Within r²SCAN, Na2PbS2 (P-3m1) is found to have a net magnetization of 0.00 μB/atom.

Within r²SCAN, Li2Mn2N3 (C2/m) is found to have a net magnetization of 0.00 μB/atom.

Within r²SCAN, LaCuGe3 (P2/m) is found to have a net magnetization of 0.00 μB/atom.

Within r²SCAN+rVV10, Sr2CoBON (P4/nmm, #129) (remark: the magnetic order is undecided) is found to have a net magnetization of 0.17 μB/atom.

Ba2CuZrN3 (barium copper zirconium nitride) (P4/nmm, #129) was studied in r²SCAN, where its net magnetization equals 0.00 μB/atom.

Within r²SCAN+rVV10, RbTlNpBr6 (rubidium thallium neptunium bromide) (P-31c, #163) is found to have a net magnetization of 0.33 μB/atom.

Within r²SCAN, Ca5La3Se8 (calcium lanthanum selenide) (R-3m, #166) is found to have a net magnetization of 0.00 μB/atom.

Within WC, L12 VPd3 (+0.75% [111] uniaxial strain) (remark: not the ground state; doubtful) is found to have a net magnetization of 0.31 μB/atom.

Within r²SCAN, Ca3N2 (calcium nitride) (C2/m, #12) is found to have a net magnetization of 0.00 μB/atom.

NiVO2 (R-3m) was studied in HSE, where its net magnetization equals 0.00 μB/atom.

Within MVS, Ta2MoPd9 (P4/mmm) is found to have a net magnetization of 0.35 μB/atom.

Hf3NiN (Cmcm) was studied in r²SCAN, where its net magnetization equals 0.00 μB/atom.

NiAs-type TiSe (P63/mmc, #194) was studied in r²SCAN, where its net magnetization equals 0.00 μB/atom.

ZrTiVN3 (zirconium titanium vanadium nitride) (P312, #149) was studied in HSE, where its net magnetization equals 0.33 μB/atom.

Er3BiMgSe3 (erbium bismuth magnesium selenide) (Pm-3m, #221) was studied in r²SCAN+rVV10 (remark: 4f moments left out), where its net magnetization equals 0.00 μB/atom.

Within r²SCAN, MgScCrS4 (magnesium scandium chromium sulfide) (Imma, #74) is found to have a net magnetization of 0.00 μB/atom.

L12 MnNi3 (Pm-3m) (-1.6% biaxial strain in the (001) plane) was studied in LDA, where its net magnetization equals 1.05 μB/atom. As measured, unstrained MnNi3 (Cu3Au type, Pm-3m) has a saturation moment per atom of 1.1 μB (0 K, ordered state).

Within N12, the (100) surface of Pt2Pd2Ni5 (C2/m) (20.8 Å film) is found to have a net magnetization of 0.49 μB/atom.

Within r²SCAN+U, Cu3Ga2VO6 (copper gallium vanadium oxide) (Cmcm, #63) (remark: the magnetic order is undecided) is found to have a net magnetization of 0.17 μB/atom.

CaPd3Ti4O12 (calcium palladium titanium oxide) (I23, #197) was studied in r²SCAN, where its net magnetization equals 0.00 μB/atom.

Within LDA, CuAl2-type Mn2B is found to have a net magnetization of 0.00 μB/atom.

the Co-Pt-Zn compound CoPt5Zn4 (P4/mmm, #123) ((001) biaxial strain, ε = +1%) was studied in GGA-PBEsol, where its net magnetization equals 0.24 μB/atom.

Within r²SCAN, Sr5Sn3F (I4/mcm) is found to have a net magnetization of 0.10 μB/atom.

Within r²SCAN, Sc3MnC3 (scandium manganese carbide) (Cmcm, #63) is found to have a net magnetization of 0.00 μB/atom.

Within M06-SX, CsVCl3 (cesium vanadium chloride) (P63/mmc, #194) (remark: doubtful: the run may have ended in a false, metastable or unconverged electronic or spin state) is found to have a net magnetization of 0.50 μB/atom.

the V-Cu-Au compound VCuAu2 (I-4m2, #119) was studied in vdW-DF-cx (remark: not the ground state), where its net magnetization equals 0.58 μB/atom.

the Nb-Fe-Al compound NbFeAl (Imma, #74) was studied in r²SCAN, where its net magnetization equals 0.00 μB/atom.

Within r²SCAN, Sr4IrO6 (strontium iridium oxide) (R-3c, #167) is found to have a net magnetization of 0.09 μB/atom.

Within r²SCAN, V2As (vanadium arsenide) (Cmce, #64) is found to have a net magnetization of 0.00 μB/atom.

Within r²SCAN, La2Co2Rh3B4 (Fmmm) is found to have a net magnetization of 0.00 μB/atom.

Tl2HgS2 (thallium mercury sulfide) (P-1, #2) was studied in r²SCAN+rVV10, where its net magnetization equals 0.00 μB/atom.

Within r²SCAN+rVV10, CaEuCl4 (calcium europium chloride) (Cmmm, #65) is found to have a net magnetization of 1.17 μB/atom.